DFT results

(C3H7N6)2Cl2·H2O [Cmc21] was studied in r2SCAN+D4, where its field gradient Vzz at N equals -7.41 10²¹ V/m², its asymmetry η of the gradient at N equals 0.29 and its frequency of ¹⁴N's highest NQR line equals 3.015 MHz.